| formula | space group | theory | result |
|---|---|---|---|
| SrIr2SiAs | #129 | r2SCAN meta-GGA | volume of the conventional unit cell (10 atoms) 185.1 Å³ |
| ScGeTe3 | #148 | r2SCAN+rVV10 | cell volume (hexagonal axes, Z = 6) 930.6 Å³ |